YNi4InAl2 [C2/m, no. 12] was studied in BEEF-vdW, where its density of electronic states g(E) within roughly 0.4 eV on either side of the Fermi level equals 0.638 states/eV per atom. Within HSE06, PtF3 [R-3, no. 148] is found to have a computed min. direct gap of 2.79 eV. Within HSE06 + SOC, n-type carriers in Sc4OsCl4 [C2/c, no. 15] is found to have a Seebeck coefficient α for a doping density of 1e+18/cm³ at 900 K of -409 μV/K, a Seebeck coefficient α for a doping density of 1e+19/cm³ at 900 K of -619 μV/K, a Seebeck coefficient α for a doping density of 1e+20/cm³ at 900 K of -427 μV/K and a Seebeck coefficient α for a doping density of 1e+21/cm³ at 900 K of -228 μV/K. C4H6ClN3O4 [P21/c, no. 14] was studied in r²SCAN+rVV10, where its m_h* (∥ b) equals 4.4 m₀ and its a-axis hole effective mass equals 6.1 m₀.